RuZn4 in I4/m
functional: r2SCAN
net moment: 0.03 μB/atom

CeRb3P2Se8 in P21/c
functional: r²SCAN+rVV10
net moment: 0.00 μB/atom